{"compound": "Cd2MgS2Te", "space_group": "Imm2, no. 44", "method": "DFT (PBEsol)", "volume of the unit cell (12 atoms) [Å³]": 323.4}
{"compound": "Yb2PdPtSb2", "space_group": "P-4m2, no. 115", "method": "mBEEF", "volume of the conventional unit cell (6 atoms) [Å³]": 137.6}
{"compound": "LaCrS3", "space_group": "Pnma, no. 62", "method": "SevenNet-l3i5 (machine-learned potential)", "cell volume V (20 atoms) [Å³]": 397.1}
{"compound": "BaLaAg2Zn2", "space_group": "P-3m1, no. 164", "method": "hybrid DFT (HSE06)", "unit cell volume (Z = 1) [Å³]": 162.1, "volume per atom [Å³]": 27.02}
{"compound": "Bi2Te3", "space_group": "Cm, no. 8", "method": "r2SCAN+D3(BJ)", "cell volume V [Å³]": 353.8, "number of formula units Z": 2}
{"compound": "SrI2", "space_group": "Fm-3m, no. 225", "method": "DFT (LDA)", "conventional cell volume [Å³]": 471.8, "number of formula units Z": 4}
{"compound": "Sr(NO3)2", "space_group": "Pa-3, no. 205", "method": "DFT (LDA)", "unit cell volume (36 atoms) [Å³]": 431.6, "volume per atom [Å³]": 11.99}
{"compound": "Sc2N", "space_group": "P6_3mc, no. 186", "method": "DFT (PBEsol)", "unit-cell volume (6 atoms) [Å³]": 93.92, "volume per atom [Å³]": 15.65}
{"compound": "K2HfH6", "space_group": "P-62m, no. 189", "method": "PET-MAD-S 1.6 (machine-learned potential)", "cell volume V [Å³]": 110.9, "number of atoms in the cell": 9}
{"compound": "CsIrS2", "space_group": "P-3m1, no. 164", "method": "optB86b-vdW", "unit cell volume (Z = 1) [Å³]": 90.57}
{"compound": "Ca4ZnCuO6", "space_group": "C2/m, no. 12", "method": "SevenNet-l3i5 (machine-learned potential)", "conventional cell volume (Z = 2) [Å³]": 311.1}
{"compound": "Ta4SnC2As", "space_group": "P-6m2, no. 187", "method": "HSE12s", "unit cell volume [Å³]": 118.4, "number of atoms in the cell": 8, "volume per atom [Å³]": 14.80}
{"compound": "ordered Si0.5Ge0.5", "space_group": "Pmna, no. 53", "method": "MS2", "unit cell volume (8 atoms) [Å³]": 170.9}
{"compound": "Zn2SSe", "space_group": "P-4m2, no. 115", "method": "MACE-MPA-0 (machine-learned potential)", "cell volume V [Å³]": 175.5, "number of formula units Z": 2}
{"compound": "Sr6InGa2", "space_group": "Immm", "method": "DFT (r2SCAN)", "cell volume (Z = 4) [Å³]": 1390}
{"compound": "Zn3CdSSeTe2", "space_group": "Amm2", "method": "DFT (PBEsol)", "unit cell volume [Å³]": 410.8, "number of formula units Z": 2}
{"compound": "Sc2Zr13Al5", "space_group": "I4/mmm, no. 139", "method": "DFT (r2SCAN)", "unit cell volume (40 atoms) [Å³]": 840.8, "volume per atom [Å³]": 21.02}
{"compound": "CuCoNi", "space_group": "I4mm, no. 107", "method": "PET-OMat-S (machine-learned potential)", "unit cell volume [Å³]": 66.87, "number of atoms in the cell": 6}
{"compound": "NiAuF5", "space_group": "C2/c, no. 15", "method": "r2SCAN+U", "cell volume V [Å³]": 363.7, "number of atoms in the cell": 28}
{"compound": "Ga3As2Sb", "space_group": "I-4m2, no. 119", "method": "DFT (r2SCAN)", "volume of the conventional unit cell [Å³]": 296.5, "number of atoms in the cell": 12}
{"compound": "Pd2NiGa", "space_group": "P4/mmm, no. 123", "method": "DFT (r2SCAN)", "conventional cell volume (Z = 1) [Å³]": 54.27, "volume per atom [Å³]": 13.57}
{"compound": "Co6Fe3Al2In", "space_group": "Immm", "method": "MACE-MPA-0 (machine-learned potential)", "cell volume [Å³]": 293.3, "number of formula units Z": 2, "volume per atom [Å³]": 12.22}
{"compound": "Zr6FeSn2", "space_group": "P-62m, no. 189", "method": "DFT (r2SCAN)", "unit-cell volume (9 atoms) [Å³]": 194.2, "volume per atom [Å³]": 21.58}
{"compound": "Sc8As2SeS5", "space_group": "Immm", "method": "PET-OMAD-S (machine-learned potential)", "unit cell volume (32 atoms) [Å³]": 578.8}
{"compound": "cubic Ag2WO4", "method": "DFT (PBEsol)", "cell volume V [Å³]": 797.4, "number of formula units Z": 8}
{"compound": "PdAuSn6", "space_group": "R-3, no. 148", "method": "SevenNet-0 (machine-learned potential)", "unit cell volume (hexagonal axes) [Å³]": 615.4, "number of formula units Z": 3}
{"compound": "W2B", "space_group": "I4/mcm, no. 140", "method": "SevenNet-0 (machine-learned potential)", "unit cell volume (12 atoms) [Å³]": 150.0}
{"compound": "ScAl4Sb5", "space_group": "I-4, no. 82", "method": "DFT (r2SCAN)", "volume of the conventional unit cell (Z = 2) [Å³]": 615.5, "volume per atom [Å³]": 30.77}
{"compound": "In4As2S3", "space_group": "Cc, no. 9", "method": "r2SCAN+rVV10", "conventional cell volume [Å³]": 1984, "number of atoms in the cell": 72, "volume per atom [Å³]": 27.55}
{"compound": "HfTi3Cr2Ir2", "space_group": "I4mm", "method": "optPBE-vdW", "cell volume V [Å³]": 242.0, "number of formula units Z": 2, "volume per atom [Å³]": 15.12}
{"compound": "CrTiTe4", "space_group": "C2/m, no. 12", "method": "r2SCAN+rVV10", "unit cell volume [Å³]": 321.7, "number of atoms in the cell": 12, "volume per atom [Å³]": 26.81}
{"compound": "Al2SiSe", "space_group": "I-42d, no. 122", "method": "r2SCAN+D3(BJ)", "unit cell volume (16 atoms) [Å³]": 370.0, "volume per atom [Å³]": 23.12}